We ran r²SCAN on MnFeCoSi (space group F-43m) and found that its 3d orbital population per Mn atom (occupied states) is 5.8, its centre of gravity of the occupied Mn 3d states with respect to the Fermi energy is -2.49 eV, its 3d orbital population per Fe atom (occupied states) is 7.1, its centre of gravity of the occupied Fe 3d states with respect to the Fermi energy is -1.77 eV, its 3d orbital population per Co atom (occupied states) is 8.0 and its centre of gravity of the occupied Co 3d states with respect to the Fermi energy is -2.15 eV.

When Zn4Pt5Co (space group P4/mmm, No. 123) is calculated with r²SCAN, the 3d orbital population per Co atom (occupied states) is 7.6, the centre of gravity of the occupied Co 3d states with respect to the Fermi energy is -2.71 eV, the 5d orbital population per Pt atom (occupied states) is 9.3, the centre of gravity of the occupied Pt 5d states with respect to the Fermi energy is -3.43 eV, the 3d orbital population per Zn atom (occupied states) is 10 and the centre of gravity of the occupied Zn 3d states with respect to the Fermi energy is -7.40 eV.

We ran r2SCAN+rVV10 on HgRbSiTe3 (space group C2/m, No. 12) and found that its 4p orbital population per Rb atom (occupied states) is 6.0, its normalized first moment of the occupied Rb 4p projected density of states about the VBM is -11.33 eV, its 5d orbital population per Hg atom (occupied states) is 9.9, its normalized first moment of the occupied Hg 5d projected density of states about the VBM is -7.11 eV, its 3p orbital population per Si atom (occupied states) is 2.6 and its 5s orbital population per Te atom (occupied states) is 1.8.

We ran r2SCAN+rVV10 on MgGaAlTe2Se2 (space group P1) and found that its 4s orbital population per Ga atom (occupied states) is 1.1, its normalized first moment of the occupied Ga 4s projected density of states about the VBM is -6.84 eV, its 4p orbital population per Ga atom (occupied states) is 1.8, its 3p orbital population per Al atom (occupied states) is 1.8, its 5s orbital population per Te atom (occupied states) is 1.7 and its normalized first moment of the occupied Te 5s projected density of states about the VBM is -10.47 eV.

When Sr3Na3Sb2As (space group P-62m, No. 189) is calculated with r2SCAN+rVV10, the 4p orbital population per As atom (occupied states) is 4.8 and the normalized first moment of the occupied As 4p projected density of states about the VBM is -1.15 eV.

When PdV3N (space group Cmcm, No. 63) is calculated with r²SCAN, the 3d orbital population per V atom (occupied states) is 3.8, the centre of gravity of the occupied V 3d states with respect to the Fermi energy is -2.04 eV, the 4d orbital population per Pd atom (occupied states) is 9.1, the centre of gravity of the occupied Pd 4d states with respect to the Fermi energy is -4.01 eV, the 2p orbital population per N atom (occupied states) is 4.1 and the centre of gravity of the occupied N 2p states with respect to the Fermi energy is -6.36 eV.

We ran r²SCAN on OsAcRa2O6 (space group Fm-3m, No. 225) and found that its 6d orbital population per Ac atom (occupied states) is 1.4, its normalized first moment of the occupied Ac 6d projected density of states about the VBM is -4.11 eV, its 5f orbital population per Ac atom (occupied states) is 0.6, its normalized first moment of the occupied Ac 5f projected density of states about the VBM is -3.27 eV, its 5d orbital population per Os atom (occupied states) is 5.2 and its normalized first moment of the occupied Os 5d projected density of states about the VBM is -4.31 eV.

We ran r²SCAN on Al8HfY3 (space group R3m, No. 160) and found that its 4d orbital population per Y atom (occupied states) is 2.3, its centre of gravity of the occupied Y 4d states with respect to the Fermi energy is -1.90 eV, its 5d orbital population per Hf atom (occupied states) is 3.0, its centre of gravity of the occupied Hf 5d states with respect to the Fermi energy is -1.64 eV, its 3p orbital population per Al atom (occupied states) is 2.3 and its centre of gravity of the occupied Al 3p states with respect to the Fermi energy is -3.26 eV.

When SnGa3Cu4Sr2 (space group P-4m2, No. 115) is calculated with r²SCAN, the 3d orbital population per Cu atom (occupied states) is 9.7, the centre of gravity of the occupied Cu 3d states with respect to the Fermi energy is -3.23 eV, the 4s orbital population per Ga atom (occupied states) is 1.5, the centre of gravity of the occupied Ga 4s states with respect to the Fermi energy is -6.22 eV, the 4p orbital population per Ga atom (occupied states) is 2.7 and the centre of gravity of the occupied Ga 4p states with respect to the Fermi energy is -2.40 eV.

We ran r²SCAN on Ga3Co2Sr3 (space group C2/m, No. 12) and found that its 3d orbital population per Co atom (occupied states) is 7.9, its centre of gravity of the occupied Co 3d states with respect to the Fermi energy is -2.08 eV, its 4s orbital population per Ga atom (occupied states) is 1.6, its centre of gravity of the occupied Ga 4s states with respect to the Fermi energy is -5.99 eV, its 4p orbital population per Ga atom (occupied states) is 2.7 and its centre of gravity of the occupied Ga 4p states with respect to the Fermi energy is -1.64 eV.

When C26H48Cl2P2Pd (space group P1, No. 1) is calculated with r2SCAN+rVV10, the 4d orbital population per Pd atom (occupied states) is 9.0, the normalized first moment of the occupied Pd 4d projected density of states about the VBM is -1.65 eV, the 2p orbital population per C atom (occupied states) is 3.3, the 3p orbital population per P atom (occupied states) is 2.8, the 1s orbital population per H atom (occupied states) is 0.7 and the normalized first moment of the occupied H 1s projected density of states about the VBM is -4.80 eV.

When RhLaSi2 (space group Cmcm, No. 63) is calculated with r²SCAN, the 5d orbital population per La atom (occupied states) is 2.2, the centre of gravity of the occupied La 5d states with respect to the Fermi energy is -2.57 eV, the 4f orbital population per La atom (occupied states) is 0.2, the centre of gravity of the occupied La 4f states with respect to the Fermi energy is -1.85 eV, the 4d orbital population per Rh atom (occupied states) is 8.4 and the centre of gravity of the occupied Rh 4d states with respect to the Fermi energy is -3.00 eV.

We ran r²SCAN on HfSbS (space group C2/m) and found that its 5d orbital population per Hf atom (occupied states) is 2.9, its 5s orbital population per Sb atom (occupied states) is 1.7, its centre of gravity of the occupied Sb 5s states with respect to the Fermi energy is -9.44 eV, its 5p orbital population per Sb atom (occupied states) is 3.4, its centre of gravity of the occupied Sb 5p states with respect to the Fermi energy is -3.01 eV and its 3p orbital population per S atom (occupied states) is 4.5.

We ran r²SCAN on Ba2Ag3InAl4 (space group P-4m2) and found that its 5p orbital population per Ba atom (occupied states) is 6.0, its centre of gravity of the occupied Ba 5p states with respect to the Fermi energy is -13.38 eV, its 4d orbital population per Ag atom (occupied states) is 9.8, its centre of gravity of the occupied Ag 4d states with respect to the Fermi energy is -5.22 eV, its 5s orbital population per In atom (occupied states) is 1.1 and its centre of gravity of the occupied In 5s states with respect to the Fermi energy is -5.91 eV.

When K3Sb7O9S3 (space group P63, No. 173) is calculated with r²SCAN, the 3p orbital population per K atom (occupied states) is 6.0, the normalized first moment of the occupied K 3p projected density of states about the VBM is -13.38 eV, the 5s orbital population per Sb atom (occupied states) is 1.5, the normalized first moment of the occupied Sb 5s projected density of states about the VBM is -7.29 eV, the 5p orbital population per Sb atom (occupied states) is 1.8 and the normalized first moment of the occupied Sb 5p projected density of states about the VBM is -4.30 eV.

When K2Pt(NO2)4Br2 (space group P21/c) is calculated with r²SCAN, the 4p orbital population per Br atom (occupied states) is 5.4, the normalized first moment of the occupied Br 4p projected density of states about the VBM is -1.27 eV, the 2p orbital population per O atom (occupied states) is 4.4 and the normalized first moment of the occupied O 2p projected density of states about the VBM is -3.69 eV.

When GaCa2SbSe5 (space group Cmc21, No. 36) is calculated with r2SCAN+rVV10, the 4s orbital population per Ga atom (occupied states) is 1.0, the normalized first moment of the occupied Ga 4s projected density of states about the VBM is -7.74 eV, the 4p orbital population per Ga atom (occupied states) is 1.8, the 5s orbital population per Sb atom (occupied states) is 1.9, the normalized first moment of the occupied Sb 5s projected density of states about the VBM is -8.29 eV and the 5p orbital population per Sb atom (occupied states) is 2.4.

We ran r²SCAN on Y2Ni3Al9 (space group C2/c) and found that its 4d orbital population per Y atom (occupied states) is 2.6, its centre of gravity of the occupied Y 4d states with respect to the Fermi energy is -2.93 eV, its 3d orbital population per Ni atom (occupied states) is 8.9, its centre of gravity of the occupied Ni 3d states with respect to the Fermi energy is -2.95 eV, its 3p orbital population per Al atom (occupied states) is 2.2 and its centre of gravity of the occupied Al 3p states with respect to the Fermi energy is -4.20 eV.

When LuCsPo2 (space group R-3m, No. 166) is calculated with r2SCAN+rVV10, the 5p orbital population per Cs atom (occupied states) is 6.0, the normalized first moment of the occupied Cs 5p projected density of states about the VBM is -9.31 eV, the 5d orbital population per Lu atom (occupied states) is 1.8, the normalized first moment of the occupied Lu 5d projected density of states about the VBM is -2.63 eV, the 4f orbital population per Lu atom (occupied states) is 14 and the normalized first moment of the occupied Lu 4f projected density of states about the VBM is -5.37 eV.

We ran r2SCAN+rVV10 on SbOF (space group Pbca) and found that its 5s orbital population per Sb atom (occupied states) is 1.6, its normalized first moment of the occupied Sb 5s projected density of states about the VBM is -5.66 eV, its 5p orbital population per Sb atom (occupied states) is 1.4, its normalized first moment of the occupied Sb 5p projected density of states about the VBM is -3.49 eV, its 2p orbital population per O atom (occupied states) is 5.0 and its normalized first moment of the occupied O 2p projected density of states about the VBM is -3.15 eV.

We ran r²SCAN on In6Au4K (space group P-6m2, No. 187) and found that its 5p orbital population per In atom (occupied states) is 2.0 and its centre of gravity of the occupied In 5p states with respect to the Fermi energy is -3.61 eV.

When PdMnZr2 (space group P4/mmm, No. 123) is calculated with r²SCAN, the 4d orbital population per Zr atom (occupied states) is 3.1, the centre of gravity of the occupied Zr 4d states with respect to the Fermi energy is -2.00 eV, the 3d orbital population per Mn atom (occupied states) is 5.6, the centre of gravity of the occupied Mn 3d states with respect to the Fermi energy is -2.62 eV, the 4d orbital population per Pd atom (occupied states) is 9.2 and the centre of gravity of the occupied Pd 4d states with respect to the Fermi energy is -3.69 eV.

We ran r²SCAN on GaPt3La2 (space group Fmmm, No. 69) and found that its 5d orbital population per La atom (occupied states) is 2.0, its centre of gravity of the occupied La 5d states with respect to the Fermi energy is -2.89 eV, its 4f orbital population per La atom (occupied states) is 0.2, its centre of gravity of the occupied La 4f states with respect to the Fermi energy is -2.26 eV, its 5d orbital population per Pt atom (occupied states) is 9.0 and its centre of gravity of the occupied Pt 5d states with respect to the Fermi energy is -3.28 eV.

When RhRuLu2 (space group Fm-3m, No. 225) is calculated with r²SCAN, the 4d orbital population per Rh atom (occupied states) is 8.3 and the centre of gravity of the occupied Rh 4d states with respect to the Fermi energy is -2.37 eV.